Calculated properties

Within r2SCAN, Ta₂Co₃Ge (space group P6₃/mmc) is found to have an atomic volume of 12.9 Å3/atom. Within r2SCAN, the (100) facet of Sc₄O₄S₃ (space group Amm2) (terminated by a half layer of ScO over S, from the bulk band edges) is found to have a surface EA of 3.44 eV. Within r2SCAN, V₇Ga₃H₂ (space group Cmmm) is found to have a bandwidth of hyperbolic dispersion of 0.00 eV and an avg. Im ε_inter for λ from 800 to 2500 nm of 48. Within r2SCAN, Sr₂Rh₂Zn₃ (space group C2/m) is found to have a formation energy from the elements of -0.42 eV atom⁻¹. The (110) surface of Sc5Co4Ga (space group P4/mmm) (6.6 Å film) was studied in HSEsol, where its calculated electronic band gap equals 0.00 eV. The (102̄) facet of Cu(O₂)F₃ (space group P2/m) (terminated by a half layer of Cu over OF, from the bulk band edges) was studied in HSE06, where its surface IP equals 8.96 eV. Within HSE06, interstitial H in ScInO₃ (space group R3̄) is found to have a transition level ε(+1/−1) measured from the VBM of 4.19 eV and a transition level ε(+1/−1) measured down from the CBM of 0.68 eV. Within r2SCAN, SbAsS₃ (space group P2₁/c) is found to have a formation energy from the elements of -0.22 eV atom⁻¹. A pair made of a substitutional Be impurity at the Al site and a substitutional C impurity at the N site in wurtzite AlN was studied in r2SCAN (remark: Be_Al–C_N(+4) may not be converged; C_N(+4) may not be converged), where its binding energy ((Be_Al–C_N)⁺⁴ formed from Be_Al⁰ + C_N⁺⁴, isolated defects minus complex) equals 3.57 eV. TbFe₂Ge₂ (space group I4/mmm) was studied in r²SCAN, with independent particles, where its film extinction coefficient at 365 nm equals 1.89 and its optical constant n of the film at a wavelength of 365 nm equals 2.65. Within r2SCAN, Pt₂NiAl (space group P4/mmm) is found to have an interband ε_2 at 0.5 eV of 19, an interband ε_2 at 0.75 eV of 27, an interband ε_2 at 1 eV of 37, an interband ε_2 at 1.25 eV of 43, an interband ε_2 at 1.5 eV of 35 and an interband ε_2 at 2 eV of 36. Within PBEsol, with the gap widened to HSE06's, wurtsalt ZnZrN₂ (space group P3m1) is found to have a high-frequency dielectric constant with the band gap corrected to the HSE06 value of 7.6 and a total (electronic + ionic) dielectric constant with the gap shifted to that of HSE06 of 41.4.